Q: What does HISS give for ZrGe2 [P21/m]?
A: The cell volume is 107.3 Å³ and the number of formula units Z is 2.

Q: What does MACE-MPA-0 (machine-learned potential) give for Y2SiS [C2/m]?
A: The volume of the unit cell is 186.0 Å³ and the number of atoms in the cell is 8.

Task: estimate the rVV10 result for C8H14O4 [P1].
Answer: cell volume 210.3 Å³, number of formula units Z 1 and volume per atom 8.089 Å³

Q: What does DFT (PBEsol) give for MoZn2Al [I4/mmm]?
A: The unit-cell volume (Z = 2) is 113.8 Å³ and the volume per atom is 14.23 Å³.

Task: estimate the PBE+D3(BJ) result for CdZnSSe [P3m1].
Answer: unit cell volume 95.08 Å³ and number of atoms in the cell 4

Task: estimate the PET-OMat-S (machine-learned potential) result for MgScPdNi [F-43m].
Answer: volume of the unit cell 258.3 Å³, number of atoms in the cell 16 and volume per atom 16.14 Å³

Q: What does DFT (r2SCAN) give for Ba3Au2In4 [C2/m]?
A: The unit-cell volume is 560.5 Å³, the number of atoms in the cell is 18 and the volume per atom is 31.14 Å³.

Task: estimate the MACE-MPA-0 (machine-learned potential) result for wolframite-type ScTaO4.
Answer: unit-cell volume 143.7 Å³, number of formula units Z 2 and volume per atom 11.97 Å³